We ran r²SCAN+rVV10 on Sc2SbTe (R-3m) and found that its 3d-projected local density of states at the Fermi level per eV per scandium atom is 0.90, its 5s-projected local density of states at the Fermi level per eV per antimony atom is 0.005, its 5p-projected local density of states at the Fermi level per eV per antimony atom is 0.066, its 5s-projected local density of states at the Fermi level per eV per tellurium atom is 0.004 and its 5p-projected local density of states at the Fermi level per eV per tellurium atom is 0.071.